Computed values

Crystal, Symmetry, Theory, Remark, Result
NaLi5Sn2, "I-42d, No. 122", r²SCAN, -, magnetic moment 0.00 μB/formula unit
KErO2, "R-3m, No. 166", HSE, 4f moments left out, total magnetic moment 0.00 μB per formula unit
Ti2GeSeS4, P21/m, HSE, -, magnetic moment per formula unit 0.00 μB
NaLiZnTe2, "P3m1, No. 156", r²SCAN, -, net moment 0.00 μB/formula unit
Fe3Co2Pd, Cmmm, GGA-PBE, another spin order may be lower, net magnetic moment 12.55 μB per formula unit
cobalt orthoborate (Co3(BO3)2), "I-43m, No. 217", r2SCAN+U, -, net moment per formula unit 0.00 μB
CeGdO2Br2, "P4mm, No. 99", r2SCAN+rVV10, -, total magnetic moment 6.0 μB per formula unit
sodium zirconate (Na2ZrO3), "C2/c, No. 15", r²SCAN, -, net moment 0.00 μB/formula unit
RuCoNi2, Cm, AM05, another spin order may be lower, magnetic moment 2.12 μB per formula unit
Cu2NiPbO4, "P2/m, No. 10", PBEsol+U, not the ground state, total spin moment 2.00 μB per formula unit
Co4AlSi3, Im-3m, PBEsol+SOC, -, net moment 2.61 μB/formula unit
vacancy-ordered double perovskite rubidium hafnium chloride, -, r2SCAN+rVV10, -, magnetic moment 0.00 μB/formula unit
CsBaAlF6, "P3m1, No. 156", HSE, -, magnetic moment 0.00 μB/formula unit
BaZnAs, I-4m2, r²SCAN, -, magnetic moment 0.00 μB per formula unit
LaNiO6Br, "P312, No. 149", HSE, not the ground state; doubtful: two programs disagree under PBEsol, magnetic moment 2.00 μB per formula unit
CaAu2Si, "Cmcm, No. 63", r²SCAN, -, total spin moment 0.00 μB per formula unit